TiMo2Si3C6 (P3m1) was studied in r²SCAN, where its cell volume V equals 138.8 Å³, its number of atoms in the cell equals 12 and its volume per atom equals 11.56 Å³.